Within DD-r2SCANH, PbZnO2 in Pnma (external pressure of 8 GPa) is found to have a calculated smallest direct gap of 3.220 eV.
Cd2HgS2Te in Imm2 was studied in HSEsol, where its calculated smallest direct gap equals 0.815 eV.
La4Se3SCl4 in Pm was studied in hybrid DFT (HSE06), where its calculated smallest direct gap equals 2.212 eV.
Within WC, GaAl2P3 in P3m1 (external pressure of 2 GPa) is found to have a calculated smallest direct gap of 2.099 eV.